Computed values

crystal  space group  case  functional  remark  result
PdSiSr  P213  mobile holes (h⁺)  r²SCAN with spin–orbit coupling  The undoped crystal's own electrons and holes change the coefficient by 10 μV/K or more up to 10²¹ per cm³ at 300 K, up to 10²¹ at 600 K and up to 10²¹ at 900 K, and the second set's often at heavier doping and lower temperature too. Those values hang on the overlap, and on giving electrons and holes the same relaxation time. HSE06 gives these bands no gap  absolute Seebeck coefficient S(T = 300 K) at doping level N = 1e+18 cm⁻³ 9 μV K⁻¹; absolute Seebeck coefficient S(T = 300 K) at doping level N = 1e+19 cm⁻³ 9 μV K⁻¹; absolute Seebeck coefficient S(T = 300 K) at doping level N = 1e+20 cm⁻³ 9 μV K⁻¹; absolute Seebeck coefficient S(T = 300 K) at doping level N = 1e+21 cm⁻³ 10 μV K⁻¹
Cr2P2Sr  I4/mmm  -  DFT-r2SCAN  -  elastic stiffness C11 127 GPa; elastic stiffness C12 29.3 GPa; elastic stiffness C13 45.4 GPa; elastic stiffness C33 90.5 GPa; elastic stiffness C44 38.8 GPa; elastic stiffness C66 44.3 GPa
PdAuSn6  R-3  -  PET-OMat-S (machine-learned potential)  without LO-TO splitting  maximum zone-center phonon frequency (no LO-TO splitting) 161 cm⁻¹
V3CrRu4  Im-3m  -  DFT-r2SCAN  -  density of electronic states g(E) within roughly 0.4 eV on either side of the Fermi level 0.892 states/eV per atom; spin polarization around the Fermi energy 58.90 %; largest single-site spin moment (m_max) 2.967 Bohr magnetons
CdGaAlSe3S  P1  -  r²SCAN with spin–orbit coupling  -  r2SCAN gap with SOC 2.49 eV
Cs2EuH4  I4/mmm  -  r²SCAN+rVV10  -  electron DOS mass mde 2.6 m_e; effective density of states in the conduction band at room temperature 1.1e+20 per cm³; separation between the lowest conduction band and the next one of the same spin 0.00 eV; density-of-states mass md* for holes 33 m_e; VB effective density of states at room temperature 4.8e+21 per cm³; separation of the two highest valence bands in the VBM spin channel 0.00 eV
Sr2ZnWO6  P21/c  electrons  r²SCAN with spin–orbit coupling  -  absolute Seebeck coefficient S(T = 600 K) at doping level N = 1e+18 cm⁻³ -799 μV K⁻¹; absolute Seebeck coefficient S(T = 600 K) at doping level N = 1e+19 cm⁻³ -600 μV K⁻¹; absolute Seebeck coefficient S(T = 600 K) at doping level N = 1e+20 cm⁻³ -403 μV K⁻¹; absolute Seebeck coefficient S(T = 600 K) at doping level N = 1e+21 cm⁻³ -211 μV K⁻¹
Al5Rh4Ru  P4/mmm  (001) surface plane, Rh-terminated, with Al beneath  DFT-r2SCAN  -  work function 4.19 eV